Computed values

Ba$_2$InSn$_7$ intermetallic (P$\bar{4}$m2, No. 115) by r²SCAN → average QTAIM atomic volume of Ba 30.8 Å3, average QTAIM atomic volume of In 31.2 Å3, average QTAIM atomic volume of Sn 33.1 Å3
YCrTiO$_5$ (yttrium chromium titanium oxide) (Pbam, No. 55) by r²SCAN+U → average QTAIM atomic volume of Y 12.4 Å3, average QTAIM atomic volume of Cr 7.4 Å3, average QTAIM atomic volume of Ti 7.5 Å3, average QTAIM atomic volume of O 12.7 Å3
Sr$_2$FeReO$_6$ (strontium iron rhenium oxide) (C2/m, No. 12) by r²SCAN+U → average QTAIM atomic volume of Sr 15.8 Å3, average QTAIM atomic volume of Fe 8.6 Å3, average QTAIM atomic volume of Re 9.2 Å3, average QTAIM atomic volume of O 12.5 Å3
Ti2V2Mo5 (P1) by r²SCAN → average QTAIM atomic volume of Ti 10.4 Å3, average QTAIM atomic volume of V 12.2 Å3, average QTAIM atomic volume of Mo 18.3 Å3
La$_3$Ga$_4$Al$_7$ intermetallic (C2/m, No. 12) by r²SCAN → average QTAIM atomic volume of La 22.8 Å3, average QTAIM atomic volume of Ga 25.6 Å3, average QTAIM atomic volume of Al 16.7 Å3
WNiRh$_2$ intermetallic (I4/mmm, No. 139) by r²SCAN → average QTAIM atomic volume of W 13.3 Å3, average QTAIM atomic volume of Ni 10.8 Å3, average QTAIM atomic volume of Rh 14.7 Å3
Sb$_8$Te$_9$ (R$\bar{3}$m, No. 166) by r²SCAN+rVV10 → average QTAIM atomic volume of Sb 27.6 Å3, average QTAIM atomic volume of Te 36.9 Å3
YBi$_3$O$_6$ (yttrium bismuth oxide) (R$\bar{3}$, No. 148) by r²SCAN → average QTAIM atomic volume of Y 12.4 Å3, average QTAIM atomic volume of Bi 20.9 Å3, average QTAIM atomic volume of O 16.3 Å3
LaMgAg$_4$ intermetallic (F$\bar{4}$3m, No. 216) by r²SCAN → average QTAIM atomic volume of La 23.5 Å3, average QTAIM atomic volume of Mg 10.0 Å3, average QTAIM atomic volume of Ag 23.5 Å3
Fe2Si3 (P-3m1) by r²SCAN → average QTAIM atomic volume of Fe 11.5 Å3, average QTAIM atomic volume of Si 11.7 Å3
LaIrZnGe$_2$ (lanthanum iridium zinc germanide) (I$\bar{4}$m2, No. 119) by r²SCAN → average QTAIM atomic volume of La 21.5 Å3, average QTAIM atomic volume of Ir 22.9 Å3, average QTAIM atomic volume of Zn 13.3 Å3, average QTAIM atomic volume of Ge 18.6 Å3
CaAu$_2$S$_2$ (calcium gold sulfide) (I4$_1$/amd, No. 141) by r²SCAN → average QTAIM atomic volume of Ca 14.1 Å3, average QTAIM atomic volume of Au 24.1 Å3, average QTAIM atomic volume of S 24.7 Å3